DFT results

rubidium tetrachlorocuprate (Rb₂CuCl₄) (space group Cmce, No. 64); r2SCAN+rVV10; mean electron mass 2.50 m_e
Sc₆AsSe₅ (space group C2/m, No. 12); r2SCAN meta-GGA; electrons per atom (filled shells, Sc 3d) 1.9; band centre from the Fermi level (filled shells, Sc 3d) -3.25 eV; electrons per atom (filled shells, As 4s) 1.5; band centre from the Fermi level (filled shells, As 4s) -12.04 eV; electrons per atom (filled shells, As 4p) 4.0; band centre from the Fermi level (filled shells, As 4p) -3.82 eV
Np₂LiRb₃S₆ (space group C2/m, No. 12); r2SCAN+rVV10; hole mass (along b) 12 m_e; hole mass (at 15° from the normal to the bc plane) 20 m_e
RuN2 (space group Pnnm); r2SCAN meta-GGA; unscreened plasma energy of free electrons 4.02 eV; least unscreened plasma energy over polarisations 3.34 eV; plasmonic quality −ε1/ε2 at 633 nm 0.08; sunlight absorbed by an opaque piece 44 %; daylight through a 10 nm film 23 %; width of hyperbolic range 0.00 eV
Zn4Hg3Se3Te4 (space group R3m); r2SCAN meta-GGA; lattice constant a 4.317 Å; lattice constant c 75.11 Å; density 6.617 g/cm³; mean distance to the nearest neighbour 2.616 Å
Pd₂Eu (space group Fd3̄m, No. 227); r2SCAN meta-GGA; elastic constant (C11) 141 GPa; elastic constant (C12) 84.2 GPa; elastic constant (C44) 48.5 GPa
ZnSe(001)/Ta interface; r2SCAN meta-GGA; interface energy 0.678 J/m²
SrCaAl4O8 (space group Imm2); r2SCAN meta-GGA; mean phonon frequency (Sr) 103 cm-1; mean phonon frequency (Ca) 214 cm-1; mean phonon frequency (Al) 492 cm-1; mean phonon frequency (O) 473 cm-1
ZrCuCsSe₃ (space group Cmcm, No. 63); r2SCAN+SOC; valence spin splitting 0.00 meV; valence spin splitting coefficient α 0.00 eV Å; conduction spin splitting 0.00 meV; conduction spin splitting coefficient α 0.00 eV Å
Y₄AsP₂Sb (space group Imma, No. 74), Imma-ordered, unlike-pair fraction 62%; MACE-MPA-0 (machine-learned potential); volume 25 Å³/atom
indium sulphide (In₂S₃) (space group P6₁, No. 169); r2SCAN+rVV10 and r2SCAN; largest longitudinal e 0.37 C/m²; largest longitudinal d 10.3 pC/N; largest shear d 10.1 pC/N; size of hydrostatic d 6.2 pC/N; largest longitudinal g 80.8 mV m/N; largest thickness coupling k2 2.5 %
amorphous Ge31S36Se33; r2SCAN+rVV10 (remark: a learned potential made the glass); electronic dielectric constant 4.98; static dielectric constant 6.76